formula	symmetry	system	functional	result
Pt7ZnGe2	I4/mmm	-	r2SCAN meta-GGA	average volume per atom 15.9 Å3/atom
LiYbBi	#186	-	r2SCAN+rVV10	average volume per atom 24.6 Å3/atom
Sr4SnTe5	I4/mmm	-	r2SCAN+rVV10	principal component of the electric field gradient at the tin site 1.13 ×10²¹ V/m²; Sn quadrupolar asymmetry parameter ηQ 0.00
Ba2YNbO6	Fm-3m	electrons	r2SCAN with spin–orbit coupling	maximum power factor per unit relaxation time (PF/τ) at 300 K 37 ×10¹⁰ W/(m K² s); maximum power factor per unit relaxation time (PF/τ) at 600 K 72 ×10¹⁰ W/(m K² s); maximum power factor per unit relaxation time (PF/τ) at 900 K 100 ×10¹⁰ W/(m K² s)